Computed values

According to r2SCAN, rhombohedral Ba4La2Ti3Nb2O18 [R-3m] has an electrons per atom (filled shells, Ba 5p) of 5.9, a band centre from the valence band top (filled shells, Ba 5p) of -10.24 eV, an electrons per atom (filled shells, La 5d) of 1.1, a band centre from the valence band top (filled shells, La 5d) of -2.67 eV, an electrons per atom (filled shells, La 4f) of 0.2 and a band centre from the valence band top (filled shells, La 4f) of -1.64 eV.
According to LDA, Hf3NbC2N2 [Cmmm] has a volume of 11.4 Å³/atom.